Calculated properties

tetragonal AlCu₃S₄ in #121 by LDA → enthalpy of formation -0.63 eV per atom